First-principles data

According to PET-MAD-S 1.6 (machine-learned potential), SrCaPt₁₀ (space group P6/mmm) has a volume of the conventional unit cell of 220.7 Å³ and a number of formula units Z of 1. According to CHGNet 0.3.0 (machine-learned potential), Hf₂MnRh (space group Fm3̄m) has a unit cell volume (16 atoms) of 264.9 Å³. At the r²SCAN+rVV10 level, stibnite-type bismuth sulfide shows a conventional cell volume of 501.8 Å³ and a number of atoms in the cell of 20. At the PBE level, Ta₃Fe₂Si₃ (space group P6₃/mcm) shows a volume of the conventional unit cell of 225.1 Å³ and a number of atoms in the cell of 16. According to PET-MAD-S 1.6 (machine-learned potential), Cd₂SeTe (space group R3̄m) has a volume of the unit cell (hexagonal axes) of 306.4 Å³ and a number of atoms in the cell of 12. According to PBE, CdZnSSe (space group P3m1) has a unit cell volume of 198.5 Å³ and a number of formula units Z of 2. At the r2SCAN level, CuAgNi2Al2 (space group Amm2) shows a unit cell volume of 153.2 Å³ and a number of atoms in the cell of 12. According to MACE-MPA-0 (machine-learned potential), Sc₄AlN₅ (space group Immm) has a volume of the conventional unit cell of 218.8 Å³ and a number of formula units Z of 2. At the HSE12s level, Y₃ScC₂ (space group R3̄m) shows a volume of the conventional unit cell (hexagonal axes, Z = 6) of 782.2 Å³. At the r²SCAN+rVV10 level, Sn₄Ge₄SeSTe₆ (space group Cm) shows a cell volume V of 918.0 Å³ and a number of formula units Z of 2. At the r2SCAN level, MoSbAs (space group C2/m) shows a cell volume V of 228.0 Å³, a number of atoms in the cell of 12 and a volume per atom of 19.00 Å³. At the PBE+D3 level, cubic iron(II,III) oxide (remark: D3 may have made this false) shows a volume of the conventional unit cell (56 atoms) of 579.6 Å³. According to r2SCAN, Ta5Sb4 (space group I4/m) has a cell volume of 379.1 Å³ and a number of formula units Z of 2. According to r²SCAN+SOC, Ta₂Re₄Mo (space group C2/m) has a unit cell volume of 219.9 Å³, a number of formula units Z of 2 and a volume per atom of 15.70 Å³. According to r2SCAN, RhPdIn₂ (space group P4/mmm) has a unit-cell volume (4 atoms) of 67.80 Å³. According to r2SCAN, Sm-type dysprosium has a unit cell volume (hexagonal axes) of 287.6 Å³ and a number of atoms in the cell of 9. According to optB86b-vdW, ZnSb₂O₃Cl₂ (space group Pnma) has a conventional cell volume (Z = 4) of 614.1 Å³ and a volume per atom of 19.19 Å³. According to r²SCAN+rVV10, Hg2MnBr6 (space group P-31m) has a volume of the unit cell of 256.4 Å³ and a number of formula units Z of 1. At the PET-MAD-S 1.6 (machine-learned potential) level, cubic potassium hexabromostannate shows a unit-cell volume of 1189 Å³ and a number of atoms in the cell of 36. According to r²SCAN+rVV10, C₁₀H₁₀O₄ (space group P2₁/c) has a unit-cell volume of 448.3 Å³ and a number of formula units Z of 2. According to r2SCAN, BaTi₅GaN₂ (space group P4/mmm) has a cell volume V of 165.2 Å³ and a number of atoms in the cell of 9. At the PBE level, In₃PAsSb (space group Imm2) shows a unit cell volume (Z = 2) of 366.0 Å³ and a volume per atom of 30.50 Å³. At the PET-OMAD-S+D3(BJ) (machine-learned potential) level, Bi₂Sb₂Se₃Te₃ (space group Cm) shows a unit cell volume (20 atoms) of 561.9 Å³ and a volume per atom of 28.10 Å³. According to HSEsol+SOC, Zr₃Zn₄Si₂ (space group P6̄2m) has a unit cell volume (9 atoms) of 145.5 Å³.